Simulation summary

With DFT (r2SCAN), we obtain for ThSc₂SrO₆ (Pmn2₁, orthorhombic) a total spin moment per formula unit of 0.00 μB.
Calculations on KBiCdO4 (P21/m) with r2SCAN+rVV10 yield a total spin moment of 0.00 μB/formula unit.
Calculations on Cu₂USi₂ (I4/mmm, tetragonal) with LDA (VWN) (remark: other calculations of this phase find no net moment) yield a magnetic moment per formula unit of 2.18 μB.
With r2SCAN+rVV10, we obtain for ZrHg₂Te₂ (R3m, rhombohedral) a total spin moment of 0.00 μB per formula unit.
With BLYP, we obtain for Heusler MnCo₂Si a magnetic moment per formula unit of 5.0 μB.
Calculations on B₂S₃ (P6̄2c, hexagonal) with optB86b-vdW yield a magnetic moment per formula unit of 0.00 μB.
Calculations on AlMnLa₂O₆ (P4/mmm, tetragonal) with PW91 (remark: doubtful; other calculations of this phase find no net moment) yield a magnetic moment of 3.49 μB per formula unit.
With DFT (r2SCAN), we obtain for CuRh₆Cr (P4/mmm, tetragonal) a total magnetic moment of 0.00 μB/formula unit.
With DFT (r2SCAN), we obtain for Ni3InSnS2 (C2/m) a magnetic moment of 0.00 μB/formula unit.
Calculations on Co₂Fe₂YB (Cmmm, orthorhombic) with DFT (r2SCAN) yield a magnetic moment of 0.00 μB per formula unit.
With DFT (r2SCAN), we obtain for Bi₂Sr₅Sb₂ (Cmce, orthorhombic) a net magnetic moment of 0.00 μB per formula unit.
With DFT (r2SCAN), we obtain for OsLi₄O₅ (I4/m, tetragonal) a magnetic moment per formula unit of 0.00 μB.